Calculated properties

compound & symmetry & method & unit-cell volume [Å³] & number of atoms in the cell \\
\hline
CmHO & F$\bar{4}$3m, no. 216 & r²SCAN & 163.4 & 12 \\